Computed values

According to hybrid DFT (HSE06), YZnPO [P4/nmm] has a theoretical bandgap of 2.03 eV.
At the hybrid DFT (HSE06) level, Cu3Pd(P2O7)2 [P1] shows a theoretical bandgap of 2.99 eV.
According to DFT (r2SCAN), Co7Ga [I4/mmm] has a theoretical bandgap of 0.00 eV.
According to hybrid DFT (HSE06), Ra2SrCaBr8 [C2/m] has a theoretical bandgap of 5.09 eV.